Simulation summary

Compound, Symmetry, Method, Result
alpha-ZrSi, Pnma, PET-MAD-S 1.6 (machine-learned potential), conventional cell volume 141.6 Å³; number of formula units Z 4
Cd3S3Te2Zn2, P1, DFT (PBEsol), conventional cell volume (10 atoms) 256.5 Å³; volume per atom 25.65 Å³
Nb5Ta3, Pmmm, DFT (PBEsol), conventional cell volume 140.3 Å³; number of atoms in the cell 8
yttrium fluoride, Cmcm, r2SCAN meta-GGA, conventional cell volume (Z = 4) 191.2 Å³; volume per atom 11.95 Å³
magnesite (MgCO3), R-3c, SevenNet-l3i5 (machine-learned potential), "conventional cell volume (hexagonal axes, 30 atoms) 289.1 Å³"
In2RbTe4Tl, P4/mcc, r2SCAN+rVV10, conventional cell volume 548.5 Å³; number of atoms in the cell 16
divanadium phosphide, Amm2, r2SCAN meta-GGA, conventional cell volume (Z = 22) 828.3 Å³
CsK3Se6, Cm, PET-OMAD-S+D3(BJ) (machine-learned potential), conventional cell volume 570.1 Å³; number of atoms in the cell 20; volume per atom 28.51 Å³